VB2O4 [C2/c, monoclinic], at 600 K
functional: r²SCAN+U
cubic anharmonic force as a percentage of the harmonic force at classical thermal displacements: 15
percentage contribution of four-phonon processes to the scattering of heat-carrying phonons: 5
percentage contribution of tunneling to thermal conductivity: 4

NaMnCrF6 [P321, trigonal], at 300 K
functional: r²SCAN+U
cubic anharmonic force as a percentage of the harmonic force at classical thermal displacements: 20
percentage contribution of four-phonon processes to the scattering of heat-carrying phonons: 10
percentage contribution of tunneling to thermal conductivity: 23

Ba2TiSnO6 [Fm-3m, cubic], at 600 K
functional: r²SCAN
cubic anharmonic force as a percentage of the harmonic force at classical thermal displacements: 20
percentage contribution of four-phonon processes to the scattering of heat-carrying phonons: 11
percentage contribution of tunneling to thermal conductivity: 15

Sr3Al2N4 [Pnna], at 300 K
functional: r²SCAN
cubic anharmonic force as a percentage of the harmonic force at classical thermal displacements: 14
percentage contribution of four-phonon processes to the scattering of heat-carrying phonons: 6
percentage contribution of tunneling to thermal conductivity: 15

Sr3Fe2(SeO3)6 [R-3c, rhombohedral], at 300 K
functional: r²SCAN+U
cubic anharmonic force as a percentage of the harmonic force at classical thermal displacements: 16
percentage contribution of four-phonon processes to the scattering of heat-carrying phonons: 7
percentage contribution of tunneling to thermal conductivity: 15

ordered Mg0.75Zn0.25V2O4 [C2, monoclinic], at 600 K
functional: r²SCAN+U
cubic anharmonic force as a percentage of the harmonic force at classical thermal displacements: 23
percentage contribution of four-phonon processes to the scattering of heat-carrying phonons: 7
percentage contribution of tunneling to thermal conductivity: 7

Ba2MgGe2O7 [P-421m, tetragonal], at 300 K
functional: r²SCAN
cubic anharmonic force as a percentage of the harmonic force at classical thermal displacements: 16
percentage contribution of four-phonon processes to the scattering of heat-carrying phonons: 9
percentage contribution of tunneling to thermal conductivity: 15

CaTi4O9 [P4/n], at 300 K
functional: r²SCAN
cubic anharmonic force as a percentage of the harmonic force at classical thermal displacements: 15
percentage contribution of four-phonon processes to the scattering of heat-carrying phonons: 5
percentage contribution of tunneling to thermal conductivity: 11

BaMg2O3 [Immm, orthorhombic], at 300 K
functional: r²SCAN
cubic anharmonic force as a percentage of the harmonic force at classical thermal displacements: 15
percentage contribution of four-phonon processes to the scattering of heat-carrying phonons: 7
percentage contribution of tunneling to thermal conductivity: 4

Sr2Hf3O8 [C2/m, monoclinic], at 600 K
functional: r²SCAN
cubic anharmonic force as a percentage of the harmonic force at classical thermal displacements: 21
percentage contribution of four-phonon processes to the scattering of heat-carrying phonons: 7
percentage contribution of tunneling to thermal conductivity: 12

Ga5P3Te3 [Pmm2], at 600 K
functional: r²SCAN+rVV10
cubic anharmonic force as a percentage of the harmonic force at classical thermal displacements: 23
percentage contribution of four-phonon processes to the scattering of heat-carrying phonons: 22
percentage contribution of tunneling to thermal conductivity: 3

HfNiGe [F-43m, cubic], at 600 K
functional: r²SCAN
cubic anharmonic force as a percentage of the harmonic force at classical thermal displacements: 17
percentage contribution of four-phonon processes to the scattering of heat-carrying phonons: 6
percentage contribution of tunneling to thermal conductivity: 1

Ca2MnSbO6 [P-1, triclinic], at 300 K
functional: r²SCAN+U
cubic anharmonic force as a percentage of the harmonic force at classical thermal displacements: 15
percentage contribution of four-phonon processes to the scattering of heat-carrying phonons: 11
percentage contribution of tunneling to thermal conductivity: 11

CuCoGeS4 [Imma, orthorhombic], at 600 K
functional: r²SCAN
cubic anharmonic force as a percentage of the harmonic force at classical thermal displacements: 21
percentage contribution of four-phonon processes to the scattering of heat-carrying phonons: 10
percentage contribution of tunneling to thermal conductivity: 5

ordered CuAlTe0.5Se1.5 [C2, monoclinic], at 300 K
functional: r²SCAN
cubic anharmonic force as a percentage of the harmonic force at classical thermal displacements: 20
percentage contribution of four-phonon processes to the scattering of heat-carrying phonons: 14
percentage contribution of tunneling to thermal conductivity: 2

scandium sesquitelluride (Sc2Te3) [Immm, orthorhombic], at 600 K
functional: r²SCAN+rVV10
cubic anharmonic force as a percentage of the harmonic force at classical thermal displacements: 27
percentage contribution of four-phonon processes to the scattering of heat-carrying phonons: 16
percentage contribution of tunneling to thermal conductivity: 6

LuSBr [Pmmn, orthorhombic], at 600 K
functional: r²SCAN+rVV10
cubic anharmonic force as a percentage of the harmonic force at classical thermal displacements: 26
percentage contribution of four-phonon processes to the scattering of heat-carrying phonons: 28
percentage contribution of tunneling to thermal conductivity: 5

CsFe3(SeO3)2F6 [P-3m1, trigonal], at 300 K
functional: r²SCAN+U
cubic anharmonic force as a percentage of the harmonic force at classical thermal displacements: 17
percentage contribution of four-phonon processes to the scattering of heat-carrying phonons: 16
percentage contribution of tunneling to thermal conductivity: 21

stibivanite (VSb2O5) [C2/c], at 600 K
functional: r²SCAN+U
cubic anharmonic force as a percentage of the harmonic force at classical thermal displacements: 22
percentage contribution of four-phonon processes to the scattering of heat-carrying phonons: 28
percentage contribution of tunneling to thermal conductivity: 27

GaGeO3 [P-31m, trigonal], at 600 K
functional: r²SCAN
cubic anharmonic force as a percentage of the harmonic force at classical thermal displacements: 20
percentage contribution of four-phonon processes to the scattering of heat-carrying phonons: 6
percentage contribution of tunneling to thermal conductivity: 4

magnesium manganese orthosilicate (MgMnSiO4) [Pnma, orthorhombic], at 300 K
functional: r²SCAN+U
cubic anharmonic force as a percentage of the harmonic force at classical thermal displacements: 14
percentage contribution of four-phonon processes to the scattering of heat-carrying phonons: 6
percentage contribution of tunneling to thermal conductivity: 8

NiPdSi2 [P21/m, monoclinic], at 300 K
functional: r²SCAN
cubic anharmonic force as a percentage of the harmonic force at classical thermal displacements: 18
percentage contribution of four-phonon processes to the scattering of heat-carrying phonons: 4
percentage contribution of tunneling to thermal conductivity: 2

Sm3NiAlS7 [P63], at 300 K
functional: r²SCAN
cubic anharmonic force as a percentage of the harmonic force at classical thermal displacements: 17
percentage contribution of four-phonon processes to the scattering of heat-carrying phonons: 4
percentage contribution of tunneling to thermal conductivity: 11

Sr3SbBO3 [P63/mmc, hexagonal], at 600 K
functional: r²SCAN
cubic anharmonic force as a percentage of the harmonic force at classical thermal displacements: 22
percentage contribution of four-phonon processes to the scattering of heat-carrying phonons: 13
percentage contribution of tunneling to thermal conductivity: 13

RbPdF3 [Pm-3m, cubic], at 300 K
functional: r²SCAN
cubic anharmonic force as a percentage of the harmonic force at classical thermal displacements: 26
percentage contribution of four-phonon processes to the scattering of heat-carrying phonons: 25
percentage contribution of tunneling to thermal conductivity: 15

Ba2BiFeS5 [Pnma, orthorhombic], at 600 K
functional: r²SCAN+rVV10
cubic anharmonic force as a percentage of the harmonic force at classical thermal displacements: 28
percentage contribution of four-phonon processes to the scattering of heat-carrying phonons: 9
percentage contribution of tunneling to thermal conductivity: 21

LaAu2O4 [C2/c, monoclinic], at 300 K
functional: r²SCAN
cubic anharmonic force as a percentage of the harmonic force at classical thermal displacements: 17
percentage contribution of four-phonon processes to the scattering of heat-carrying phonons: 5
percentage contribution of tunneling to thermal conductivity: 4

Rb2AgVS4 [Fddd], at 300 K
functional: r²SCAN+rVV10
cubic anharmonic force as a percentage of the harmonic force at classical thermal displacements: 21
percentage contribution of four-phonon processes to the scattering of heat-carrying phonons: 29
percentage contribution of tunneling to thermal conductivity: 32

Sr2Zn2Sb2O [P63/mmc, hexagonal], at 300 K
functional: r²SCAN
cubic anharmonic force as a percentage of the harmonic force at classical thermal displacements: 22
percentage contribution of four-phonon processes to the scattering of heat-carrying phonons: 10
percentage contribution of tunneling to thermal conductivity: 6

Sr5Si2P6 [Pbam], at 300 K
functional: r²SCAN+rVV10
cubic anharmonic force as a percentage of the harmonic force at classical thermal displacements: 19
percentage contribution of four-phonon processes to the scattering of heat-carrying phonons: 5
percentage contribution of tunneling to thermal conductivity: 5

Mg6HfO8 [Fm-3m], at 300 K
functional: r²SCAN
cubic anharmonic force as a percentage of the harmonic force at classical thermal displacements: 14
percentage contribution of four-phonon processes to the scattering of heat-carrying phonons: 5
percentage contribution of tunneling to thermal conductivity: 7

Ba2SrTeO6 [R-3, rhombohedral], at 300 K
functional: r²SCAN
cubic anharmonic force as a percentage of the harmonic force at classical thermal displacements: 14
percentage contribution of four-phonon processes to the scattering of heat-carrying phonons: 34
percentage contribution of tunneling to thermal conductivity: 34